r2SCAN run on Pt₇Sb₂Y (space group I4/mmm, tetragonal) finished: cell volume (Z = 2) = 370.2 Å³
r2SCAN run on Lu₄SSe₃ (space group Pm-3m, cubic) finished: conventional cell volume = 170.8 Å³, number of formula units Z = 1